Within r2SCAN0, Mg31ZnO32 (Pm-3m) is found to have a total magnetic moment per formula unit of 0.00 μB.
SmZnPO (R-3m) was studied in r²SCAN (remark: 4f moments left out), where its magnetic moment equals 0.00 μB/formula unit.
Within r²SCAN, CaMn₂OsO₆ (P1) is found to have a magnetic moment of 6.0 μB/formula unit.
Within r²SCAN, CsPd₂P₂ (Cmcm) is found to have a total spin moment of 0.00 μB per formula unit.